When Mn4Sb3Te (P-6m2, hexagonal) is calculated with DFT (r2SCAN), the minimum Mn–Sb interatomic distance is 2.77 Å and the minimum Mn–Te interatomic distance is 2.88 Å.